Calculated properties

Within r2SCAN, Y2PdAuGa4 (Amm2) is found to have a 4d-projected local density of states at the Fermi level per eV per yttrium atom of 0.47, a 4d-projected local density of states at the Fermi level per eV per palladium atom of 0.12, a 5d-projected local density of states at the Fermi level per eV per gold atom of 0.064, a 4s-projected local density of states at the Fermi level per eV per gallium atom of 0.021 and a 4p-projected local density of states at the Fermi level per eV per gallium atom of 0.16.

Within r2SCAN, ZnCo6As4 (P-6m2, no. 187) is found to have a 3d-projected local density of states at the Fermi level per eV per cobalt atom of 0.58, a 3d-projected local density of states at the Fermi level per eV per zinc atom of 0.008, a 4s-projected local density of states at the Fermi level per eV per arsenic atom of 0.026 and a 4p-projected local density of states at the Fermi level per eV per arsenic atom of 0.18.

Within r2SCAN, Pt2Ca6O (P21/c, no. 14) is found to have a 3d-projected local density of states at the Fermi level per eV per calcium atom of 0.26, a 5d-projected local density of states at the Fermi level per eV per platinum atom of 0.063 and a 2p-projected local density of states at the Fermi level per eV per oxygen atom of 0.045.

Within r2SCAN, AlAcIO6 (P312, no. 149) is found to have a 3p-projected local density of states at the Fermi level per eV per aluminum atom of 0.001, a 6d-projected local density of states at the Fermi level per eV per actinium atom of 0.023, a 5f-projected local density of states at the Fermi level per eV per actinium atom of 0.009, a 5p-projected local density of states at the Fermi level per eV per iodine atom of 0.001 and a 2p-projected local density of states at the Fermi level per eV per oxygen atom of 0.086.

AlAu3La2 (Pmm2, no. 25) was studied in r2SCAN, where its 5d-projected local density of states at the Fermi level per eV per lanthanum atom equals 0.94, its 4f-projected local density of states at the Fermi level per eV per lanthanum atom equals 0.12, its 5d-projected local density of states at the Fermi level per eV per gold atom equals 0.060 and its 3p-projected local density of states at the Fermi level per eV per aluminum atom equals 0.62.

AuPd2La6 (Immm, no. 71) was studied in r2SCAN, where its 5d-projected local density of states at the Fermi level per eV per lanthanum atom equals 1.01, its 4f-projected local density of states at the Fermi level per eV per lanthanum atom equals 0.11, its 4d-projected local density of states at the Fermi level per eV per palladium atom equals 0.11 and its 5d-projected local density of states at the Fermi level per eV per gold atom equals 0.11.

SnCuPdNi (I-4m2, no. 119) was studied in r2SCAN, where its 3d-projected local density of states at the Fermi level per eV per nickel atom equals 0.62, its 4d-projected local density of states at the Fermi level per eV per palladium atom equals 0.25, its 3d-projected local density of states at the Fermi level per eV per copper atom equals 0.093, its 5s-projected local density of states at the Fermi level per eV per tin atom equals 0.053 and its 5p-projected local density of states at the Fermi level per eV per tin atom equals 0.43.

Within r²SCAN+rVV10, AgSb5 (Cmmm, no. 65) is found to have a 4d-projected local density of states at the Fermi level per eV per silver atom of 0.051, a 5s-projected local density of states at the Fermi level per eV per antimony atom of 0.049 and a 5p-projected local density of states at the Fermi level per eV per antimony atom of 0.35.

In3CuSr3 (C2/m, no. 12) was studied in r2SCAN, where its 4d-projected local density of states at the Fermi level per eV per strontium atom equals 0.49, its 3d-projected local density of states at the Fermi level per eV per copper atom equals 0.12, its 5s-projected local density of states at the Fermi level per eV per indium atom equals 0.032 and its 5p-projected local density of states at the Fermi level per eV per indium atom equals 0.80.

Within r²SCAN+rVV10, ordered La2AsTe0.5Se0.5 (P2/m, no. 10) is found to have a 4p-projected local density of states at the Fermi level per eV per selenium atom of 0.059.

YCoSb2 (P4/nmm) was studied in r2SCAN, where its 4d-projected local density of states at the Fermi level per eV per yttrium atom equals 0.31, its 3d-projected local density of states at the Fermi level per eV per cobalt atom equals 0.51, its 5s-projected local density of states at the Fermi level per eV per antimony atom equals 0.034 and its 5p-projected local density of states at the Fermi level per eV per antimony atom equals 0.26.

Within r²SCAN+rVV10, GaLa2CaN (P4/mmm, no. 123) is found to have a 3d-projected local density of states at the Fermi level per eV per calcium atom of 0.14, a 5d-projected local density of states at the Fermi level per eV per lanthanum atom of 0.39, a 4f-projected local density of states at the Fermi level per eV per lanthanum atom of 0.031, a 4s-projected local density of states at the Fermi level per eV per gallium atom of 0.008, a 4p-projected local density of states at the Fermi level per eV per gallium atom of 0.53 and a 2p-projected local density of states at the Fermi level per eV per nitrogen atom of 0.016.

Ta5S8 (P63/mmc, no. 194) was studied in r2SCAN, where its 5d-projected local density of states at the Fermi level per eV per tantalum atom equals 0.74 and its 3p-projected local density of states at the Fermi level per eV per sulfur atom equals 0.077.

Within r2SCAN, GaNi12Ge3 (P4/mmm, no. 123) is found to have a 3d-projected local density of states at the Fermi level per eV per nickel atom of 0.70, a 4s-projected local density of states at the Fermi level per eV per gallium atom of 0.013, a 4p-projected local density of states at the Fermi level per eV per gallium atom of 0.048, a 4s-projected local density of states at the Fermi level per eV per germanium atom of 0.003 and a 4p-projected local density of states at the Fermi level per eV per germanium atom of 0.063.

Within r2SCAN, Ti3P (I-4, no. 82) is found to have a 3d-projected local density of states at the Fermi level per eV per titanium atom of 0.74 and a 3p-projected local density of states at the Fermi level per eV per phosphorus atom of 0.052.

Within r2SCAN, La2Ir2Al (Cmce) is found to have a 5d-projected local density of states at the Fermi level per eV per lanthanum atom of 0.88, a 4f-projected local density of states at the Fermi level per eV per lanthanum atom of 0.099, a 5d-projected local density of states at the Fermi level per eV per iridium atom of 0.38 and a 3p-projected local density of states at the Fermi level per eV per aluminum atom of 0.68.

Within r2SCAN, VTa3Se6 (P6322, no. 182) is found to have a 5d-projected local density of states at the Fermi level per eV per tantalum atom of 0.20, a 3d-projected local density of states at the Fermi level per eV per vanadium atom of 0.46 and a 4p-projected local density of states at the Fermi level per eV per selenium atom of 0.042.

Within r2SCAN, Co6ZrYB4 (Pmmm, no. 47) is found to have a 4d-projected local density of states at the Fermi level per eV per yttrium atom of 0.12, a 4d-projected local density of states at the Fermi level per eV per zirconium atom of 0.42, a 3d-projected local density of states at the Fermi level per eV per cobalt atom of 0.25 and a 2p-projected local density of states at the Fermi level per eV per boron atom of 0.092.

Rh4CaSi2 (P42/mnm, no. 136) was studied in r2SCAN, where its 3d-projected local density of states at the Fermi level per eV per calcium atom equals 0.19, its 4d-projected local density of states at the Fermi level per eV per rhodium atom equals 1.03 and its 3p-projected local density of states at the Fermi level per eV per silicon atom equals 0.28.

Sn6Ti6Zr (P6/mmm, no. 191) was studied in r2SCAN, where its 4d-projected local density of states at the Fermi level per eV per zirconium atom equals 0.87, its 3d-projected local density of states at the Fermi level per eV per titanium atom equals 0.67, its 5s-projected local density of states at the Fermi level per eV per tin atom equals 0.013 and its 5p-projected local density of states at the Fermi level per eV per tin atom equals 0.14.

Within r2SCAN, Al3TiSc5 (P63/mcm, no. 193) is found to have a 3d-projected local density of states at the Fermi level per eV per scandium atom of 1.18, a 3d-projected local density of states at the Fermi level per eV per titanium atom of 0.49 and a 3p-projected local density of states at the Fermi level per eV per aluminum atom of 0.21.

SnAu2Tm2 (P42/mnm, no. 136) was studied in r2SCAN, where its 5d-projected local density of states at the Fermi level per eV per thulium atom equals 0.37, its 5d-projected local density of states at the Fermi level per eV per gold atom equals 0.034, its 5s-projected local density of states at the Fermi level per eV per tin atom equals 0.025 and its 5p-projected local density of states at the Fermi level per eV per tin atom equals 0.23.

Ni5Pt2Sb (Fmmm) was studied in r2SCAN, where its 3d-projected local density of states at the Fermi level per eV per nickel atom equals 1.38, its 5d-projected local density of states at the Fermi level per eV per platinum atom equals 0.79, its 5s-projected local density of states at the Fermi level per eV per antimony atom equals 0.072 and its 5p-projected local density of states at the Fermi level per eV per antimony atom equals 0.23.

YRh6Ga5 (Cmmm) was studied in r2SCAN, where its 4d-projected local density of states at the Fermi level per eV per yttrium atom equals 0.21, its 4d-projected local density of states at the Fermi level per eV per rhodium atom equals 0.43, its 4s-projected local density of states at the Fermi level per eV per gallium atom equals 0.021 and its 4p-projected local density of states at the Fermi level per eV per gallium atom equals 0.17.